DFT results

Compound & Space group & Case & Method & Result \\
\hline
K$_{2}$CdP$_{2}$O$_{7}$ & C2/c & - & r²SCAN+U, scaled to measurement & energy of Mn²⁺'s emission from r2SCAN+U 2.17 eV \\
TlBiS$_{2}$ & R-3m & at 2 gigapascals & DFT-PBEsol & shear modulus (Hill average) 26.82 GPa; Young's modulus (Hill average) 69.50 GPa; elastic constant C11 98.40 GPa; elastic constant C12 31.94 GPa; elastic constant C13 44.81 GPa; elastic constant C33 72.27 GPa \\